compound & symmetry & method & vibrational free energy (50 K) [meV/atom] & vibrational free energy (100 K) [meV/atom] & vibrational free energy (200 K) [meV/atom] & vibrational free energy (298 K) [meV/atom] & vibrational free energy (600 K) [meV/atom] & vibrational free energy (1000 K) [meV/atom] \\
\hline
Mo$_{2}$NdTlO$_{8}$ & No. 126 & r2SCAN & 64 & 60 & 45 & 23 & -83 & -278 \\
Be$_{2}$MgTe$_{3}$ & No. 9 & r2SCAN+rVV10 & 43 & 39 & 21 & -6 & -129 & -349 \\
GaFeTb$_{3}$S$_{7}$ & No. 173 & r2SCAN & 36 & 32 & 14 & -13 & -141 & -368 \\
HoMoO4Cl & C2/m & r2SCAN & 62 & 59 & 45 & 24 & -80 & -273 \\
boron subarsenide (B$_{6}$As) & - & r2SCAN & 121 & 121 & 118 & 112 & 69 & -35 \\
Cd$_{2}$HgMgSe$_{4}$ & No. 121 & r2SCAN+rVV10 & 23 & 16 & -11 & -50 & -211 & -485 \\
Ba2LuInSe5 & Cmc21 & r2SCAN+rVV10 & 21 & 14 & -13 & -51 & -213 & -488 \\
AgMnSnS4 & Imma & r2SCAN & 36 & 32 & 14 & -14 & -141 & -369 \\